| Crystal | Symmetry | System | Method | Remark | Result |
|---|---|---|---|---|---|
| CdMnGe | P4/nmm, no. 129 | at the lattice parameters of CdMnSi | r2SCAN meta-GGA | - | density of states within about 0.4 eV of the Fermi level 0.573 states/eV per atom |
| TiTa2Mo | P4/mmm | - | DFT (PBEsol) | - | bulk modulus 186 GPa |
| Cd4TeSe3 | P-43m, no. 215 | - | r²SCAN+rVV10 and r²SCAN | signs depend on the cell's orientation | piezoelectric stress coefficient (e14) -0.18 C/m² |
| TiO2-B | - | Li_i defect, at the chemical potential limit most favorable to the defect | r²SCAN with HSE06 band edges | further charges may be stable | formation energy with Fermi level at valence band top (charge +1) -3.59 eV |
| SrLaAg10 | Pmmm, no. 47 | - | r2SCAN meta-GGA | - | width of hyperbolic range 0.00 eV; mean interband ε2 from 800 to 2500 nm 34 |
| L21 Ru2MnGa | - | - | PBE0 | - | spin moment of Mn 3.60 μB |
| CsAgScCl5 | C2/c, no. 15 | - | r²SCAN+rVV10 | - | field gradient Vzz (Sc) 1.68 ×10²¹ V/m²; field gradient's asymmetry (Sc) 0.87; quadrupole coupling size (Sc) 8.92 MHz; highest NQR line (Sc) 1.76 MHz |
| gray As | R-3m, no. 166 | [11-20] axis strained uniaxially by -1% | rVV10 | - | lowest optical phonon at the zone centre (negative if imaginary) 182.1 cm⁻¹ |
| PtGe contact on BAs (001) | - | - | r²SCAN with HSE06 band edges | this method failed a lab check: a barrier's change between two contacts on one III–V crystal; this method failed a lab check: a barrier's change between two nitrides or other such compounds on Si or Ge | electron barrier 1.25 eV; hole barrier 0.511 eV |
| HfSe2 (0001) [P-3m1]/Si (111) [Fd-3m] junction | - | - | r²SCAN+rVV10 | - | shortest distance across 2.40 Å |
| Ba2Pt3RuO12 | R-3m, no. 166 | Mössbauer signal from 99Ru nuclei | r2SCAN meta-GGA | - | isomer shift against Ru metal (Ru) 0.31 mm/s; quadrupole coupling (Ru) -0.24 mm/s; field gradient Vzz (Ru) -3.04 ×10²¹ V/m²; field gradient's asymmetry (Ru) 0.03 |
| Ir3Zn5 | I4/mmm, no. 139 | - | r2SCAN meta-GGA | - | width of hyperbolic range 0.00 eV; mean interband ε2 from 800 to 2500 nm 32 |
| CsMo3S3 | P63/m | electrons | HSE06 + SOC | - | Seebeck coefficient at 300 K (doping 1e+18 per cm³) -1 μV/K; Seebeck coefficient at 300 K (doping 1e+19 per cm³) -3 μV/K |
| KSnVO5 | C2/c | - | r2SCAN meta-GGA | - | theoretical least direct gap with spin-orbit coupling 2.69 eV |
| ZrGe2F8 | C2/m | - | r²SCAN+rVV10 | elastically unstable | elastic constant (C11) 46.1 GPa; elastic constant (C12) 2.3 GPa; elastic constant (C13) 15.1 GPa; elastic constant (C22) 120 GPa; elastic constant (C23) 12.8 GPa; elastic constant (C33) 32.2 GPa |
| Na2PdH6 | Fm-3m, no. 225 | - | r2SCAN meta-GGA | - | electron density of states mass 0.92 m_e; effective density of conduction states at 300 K 2.2e+19 per cm³; distance to the next conduction band 3.60 eV; hole mass 1.1 m_e; hole density of states mass 8.7 m_e; effective density of valence states at 300 K 6.5e+20 per cm³ |
| B1 YN | - | - | HSE06 hybrid DFT | - | net magnetic moment 0.0 μB per atom |
| Mn2MoGe | I4/mmm | - | HSE06 hybrid DFT | - | theoretical band gap 0.0 eV |
| CuCd2GaS4 | Cm, no. 8 | - | r2SCAN meta-GGA | - | distance to the next valence band 0.06 eV |
| TiNi14Zn | P4/mmm | - | r2SCAN meta-GGA | - | field gradient Vzz (Ti) -1.35 ×10²¹ V/m²; field gradient's asymmetry (Ti) 0.00; quadrupole coupling size (Ti) 8.05 MHz; highest NQR line (Ti) 1.73 MHz; field gradient Vzz (Zn) 0.20 ×10²¹ V/m²; field gradient's asymmetry (Zn) 0.00 |
| SrSnSeS | Pmm2, no. 25 | holes | r²SCAN + SOC | The undoped crystal's own electrons and holes change the coefficient by 10 μV/K or more up to 10¹⁸ per cm³ at 600 K and up to 10¹⁹ at 900 K, and the second set's often at heavier doping and lower temperature too. Those values hang on the gap, and on giving electrons and holes the same relaxation time. r2SCAN usually makes a gap too narrow. HSE06 gives these bands a gap of 0.47 eV | highest power factor over relaxation time (300 K) 9.7 ×10¹⁰ W/(m K² s); highest power factor over relaxation time (600 K) 30 ×10¹⁰ W/(m K² s); highest power factor over relaxation time (900 K) 57 ×10¹⁰ W/(m K² s) |
| Pm-3m TiRu(100) on I4/mmm SnF4(001) | - | - | r²SCAN+rVV10 | - | shortest distance across 2.12 Å; interface dipole -3.04 eV |
| Ca2AuGe2Si | Fmmm, no. 69 | - | r2SCAN meta-GGA | - | colour CIELAB (L*) 72; colour CIELAB (a*) -4; colour CIELAB (b*) -4; colour CIELAB (C*) 5 |
| C12H8CuI2N2O4 | P21/c, no. 14 | - | r²SCAN+rVV10 | - | electron mass (at 16° from the normal to the bc plane) 23 m_e |
| LiAuH2 | R-3m | +3% uniaxial strain along [0001], other dimensions held | HSE06 hybrid DFT | - | theoretical band gap 1.0 eV |
| K2PuI4Br2 | C2/m, no. 12 | - | r²SCAN+rVV10 | - | net magnetic moment 0.0 μB per atom |
| CsLiNi12Sb2O18 | P-1 | - | r²SCAN+U | - | shear modulus 39 GPa; Young's modulus 103 GPa |
| LaH2 (111) [Fm-3m]/KErS2 (0001) [R-3m] junction | - | - | r²SCAN+rVV10 | - | shortest distance across 2.83 Å; interface dipole 1.45 eV |
| InAsS3 | Pnma, no. 62 | - | r²SCAN+rVV10 | - | elastic constant (C11) 47.8 GPa; elastic constant (C12) 34.6 GPa; elastic constant (C13) 18.7 GPa; elastic constant (C22) 92.8 GPa; elastic constant (C23) 17.1 GPa; elastic constant (C33) 22.5 GPa |
| Lu2Ti2O7 (110) [Fd-3m]/Pb3O4 (100) [Pbam] junction | - | - | r²SCAN+rVV10 | - | work of separation 0.966 J/m²; shortest distance across 2.05 Å; interface dipole -0.0642 eV |
| In2Se3 (10-10) [P61] with a W (110) [Im-3m] overlayer | - | - | r²SCAN+rVV10 with HSE06 band edges | this method failed a lab check: a barrier's change between two metals on one substrate | electron barrier 0.15 eV; hole barrier 1.72 eV |
| NbRh5 | Cmmm | +1.2% biaxial strain in the (001) plane | r2SCAN meta-GGA | - | volume 14 Å³ per atom |